According to HSE06 hybrid DFT, Ti substituting for Nb (Ti_{Nb}) in double perovskite barium indium niobate (remark: further charges may be stable) has a (+/−) defect level above the top of the valence band of 0.95 eV and a (+/−) defect level below the bottom of the conduction band of 4.17 eV.

At the r2SCAN meta-GGA level, Sc₄As₃S (Cmmm, #65) shows a cell volume per atom of 19.8 Å3/atom.

According to r2SCAN+rVV10, Fm-3m Ag(111) on Cmcm Ca3VN3(010) has a shortest nearest-neighbor distance across the interface of 2.44 angstrom and an interfacial dipole energy of 2.22 eV.

At the r2SCAN meta-GGA level, Ca₂VN₃ (Cmce, #64) shows an electron effective mass m* of 0.86 m_0.

At the r2SCAN meta-GGA level, a V₃GaN(130) slab (Cmcm, #63) (outermost layer Ga, subsurface 3 V) shows a site-projected magnetic moment of the outermost V atoms of 0.88 μ_B.

According to r2SCAN meta-GGA, RbMnScS₃ (Cmcm, #63) has an E_above_hull of 17 meV per atom, a cohesive energy of 4.52 eV atom⁻¹ and a crystal density of 3.22 g/cm3.

According to DFT (PBEsol), BaMnOsO₆ (P312, #149) (-1.5% biaxial strain in the (0001) plane) has a calculated energy band gap of 0.00 eV.

At the G₀W₀@PBE level, antifluorite disodium selenide (on the r2SCAN+rVV10 structure) shows a calculated energy band gap of 3.84 eV.

According to r2SCAN meta-GGA, Mn₂Al (Cmcm, #63) has a product of resistivity and electron mean free path along the least favourable axis of 13.6 ×10⁻¹⁶ Ω m² and a current spin polarisation P of -38 %.

At the r2SCAN+rVV10 level, C₆H₁₂O₆ (P2₁, #4) shows a H–O nearest-neighbor distance of 0.98 angstrom and a C–H nearest-neighbor distance of 1.09 angstrom.

At the r2SCAN + SOC level, electron carriers in C₂H₁₀Li₂N₂O₈S₂ (C2/c, #15) shows a peak relaxation-time-normalized power factor at 300 K of 5.4 ×10¹⁰ W/(m K² s), a peak relaxation-time-normalized power factor at 600 K of 13 ×10¹⁰ W/(m K² s) and a peak relaxation-time-normalized power factor at 900 K of 21 ×10¹⁰ W/(m K² s).

At the r2SCAN+rVV10 level, TlScSnTe3 (P21/m) shows a Sc–Te nearest-neighbor distance of 2.89 angstrom, a Sn–Te nearest-neighbor distance of 2.89 angstrom and a Tl–Te nearest-neighbor distance of 3.31 angstrom.

At the r2SCAN meta-GGA level, In₃Sn (Fm3̄m, #225) shows a reflectivity for light of wavelength 450 nm of 91 %, a reflectivity for light of wavelength 550 nm of 90 %, a reflectivity for light of wavelength 633 nm of 89 % and a reflectivity for light of wavelength 650 nm of 88 %.

At the r2SCAN with HSE06 band edges level, O vacancy in Zn2Te3O8 (C2/c) (site 8f at 0.08 0.09 0.35, in the growth that favours it most) (remark: further charges may be stable) shows a formation energy at the VBM for charge state +2 of -3.03 eV, a formation energy at the VBM for charge state +1 of -0.64 eV and a formation energy at the VBM for charge state 0 of 1.33 eV.

According to r2SCAN meta-GGA, trizinc diarsenide (Zn₃As₂) (P4₂/nmc, #137) has an effective mass of conduction electrons within the a–b plane of 0.13 m_0 and a conduction-band effective mass along c of 0.18 m_0.

At the r2SCAN with HSE06 band edges level, a Ca vacancy (V_{Ca}) in calcium scandium oxide (CaSc₂O₄) (Fd3̄m, #227) shows a (4+/3+) defect level above the top of the valence band of 0.86 eV, a (4+/3+) defect level below the bottom of the conduction band of 4.71 eV, a (−/2−) defect level above the top of the valence band of 1.64 eV and a (−/2−) defect level below the bottom of the conduction band of 3.93 eV.

At the r2SCAN+rVV10 level, cubic Au (100) on a tetragonal PdSe (001) substrate (remark: this method failed a lab check: work of separation) shows an interface separation energy of 1.77 J/m^2.

According to M06-SX, TaRh (P2₁/m, #11) (remark: doubtful: it includes the strain energy of another functional's geometry) has an energy relative to the P4/mmm phase of -19.79 meV per atom.

According to WC, Sc2HfTe4 (Cmmm) (+1% biaxial strain in the (001) plane) has an average DOS within approximately ±0.2 eV of the Fermi level of 0.626 states/eV per atom.

According to r2SCAN+rVV10+SOC, MoCo2 (Cmcm) (at 10 GPa) has an average DOS within approximately ±0.2 eV of the Fermi level of 0.969 states/eV per atom.

At the r2SCAN+U level, BaMnAsO₆ (P312, #149) shows an imaginary part of the interband dielectric function at 3 eV of 1.5 and an imaginary part of the interband dielectric function at 5 eV of 2.3.

According to r2SCAN+rVV10, ordered Rb₀.₅K₀.₅FeP (P4mm, #99) has a D(EF) of 0.53 per eV per atom.

At the r2SCAN+rVV10 and r2SCAN level, Sr₂CaAsN (P4/mmm, #123) shows an αe of 1.06, a polaron binding energy E_pol (electron) of 32 meV, a polaron-renormalized electron effective mass of 0.23 m_0, a Fröhlich coupling constant α for holes of 1.40, a polaron binding energy Ep (holes) of 42 meV and a polaron effective mass mp* (holes) of 0.49 m_0.

At the r2SCAN with HSE06 band edges level, CoSbS₃ (Pnma, #62) (remark: only lower bounds) shows a p-type limit of EF − EV of 0.20 eV and an n-type Fermi-level limit below the conduction band edge of 0.15 eV.